DFT results

DFT (r2SCAN) gives Ti5Ga2Si2 (Cmce) (remark: elastically unstable) a density ρ of 5.04 g/cm^3.
DFT (r2SCAN) gives LuTi5Pt5AuGe6 (R3m) a density ρ of 10.49 g/cm^3, a formation energy with respect to competing phases of 64 meV/atom, an atomisation energy per atom of 5.49 eV atom⁻¹ and an electronic DOS g(E_F) of 0.11 per eV per atom.